Simulation summary

1. A15 AlMo3, dilute solid solution of antimony: DFT (r2SCAN) (remark: it replaces Al) solution energy at the solubility limit 0.19 eV, volume change 5.7 Å³ per solute atom